Simulation summary

Compound; Space group; System; Functional; Remark; Result
ZnIn₂SeS₃; P2/m, no. 10; hole transport; HSE06 with spin–orbit coupling; -; "S (900 K, doping 1e+18 cm⁻³) 677 μV/K; S (900 K, doping 1e+19 cm⁻³) 479 μV/K; S (900 K, doping 1e+20 cm⁻³) 288 μV/K; S (900 K, doping 1e+21 cm⁻³) 130 μV/K"
Rb2H7P3O9; P-1; electrons; HSE06 with spin–orbit coupling; -; "S (900 K, doping 1e+18 cm⁻³) -695 μV/K; S (900 K, doping 1e+19 cm⁻³) -496 μV/K; S (900 K, doping 1e+20 cm⁻³) -298 μV/K; S (900 K, doping 1e+21 cm⁻³) -102 μV/K"
Bi6HfO8(PO4)2; C2; holes; r2SCAN with spin–orbit coupling; -; "S (900 K, doping 1e+18 cm⁻³) 810 μV/K; S (900 K, doping 1e+19 cm⁻³) 612 μV/K; S (900 K, doping 1e+20 cm⁻³) 414 μV/K; S (900 K, doping 1e+21 cm⁻³) 216 μV/K"
C₁₄H₂₆N₂O₁₂Zn; P-1, no. 2; free carriers (electrons); r2SCAN with spin–orbit coupling; The electrons are so heavy that they may hop rather than move in bands, which the calculation assumes; "S (900 K, doping 1e+18 cm⁻³) -735 μV/K; S (900 K, doping 1e+19 cm⁻³) -536 μV/K; S (900 K, doping 1e+20 cm⁻³) -336 μV/K; S (900 K, doping 1e+21 cm⁻³) -120 μV/K"
Ag₂CdSiSe₄; I-42m, no. 121; free carriers (electrons); HSE06 with spin–orbit coupling; -; "S (900 K, doping 1e+18 cm⁻³) -396 μV/K; S (900 K, doping 1e+19 cm⁻³) -208 μV/K; S (900 K, doping 1e+20 cm⁻³) -74 μV/K"
NaZnSiO₃(OH); P2₁2₁2₁, no. 19; hole transport; HSE06 with spin–orbit coupling; -; "S (900 K, doping 1e+18 cm⁻³) 825 μV/K; S (900 K, doping 1e+19 cm⁻³) 627 μV/K; S (900 K, doping 1e+20 cm⁻³) 429 μV/K; S (900 K, doping 1e+21 cm⁻³) 232 μV/K"
Sr₄Nb₂O₉; P6₃/m, no. 176; hole transport; HSE06 with spin–orbit coupling; -; "S (900 K, doping 1e+18 cm⁻³) 824 μV/K; S (900 K, doping 1e+19 cm⁻³) 626 μV/K; S (900 K, doping 1e+20 cm⁻³) 428 μV/K; S (900 K, doping 1e+21 cm⁻³) 229 μV/K"
tripotassium hydrogen diselenate; C2/c, no. 15; hole transport; r2SCAN with spin–orbit coupling; The holes are so heavy that they may hop rather than move in bands, which the calculation assumes; "S (900 K, doping 1e+18 cm⁻³) 830 μV/K; S (900 K, doping 1e+19 cm⁻³) 632 μV/K; S (900 K, doping 1e+20 cm⁻³) 434 μV/K; S (900 K, doping 1e+21 cm⁻³) 237 μV/K"